Simulation summary

compound, space group, case, method, Si–neighbour distance averaged over the 7 closest atoms [Å], Ge–neighbour distance averaged over the 7 closest atoms [Å]
monoclinic ordered Ir₂Si₀.₅Ge₀.₅, No. 14, 2/2 SL, r2SCAN meta-GGA, 2.481, 2.537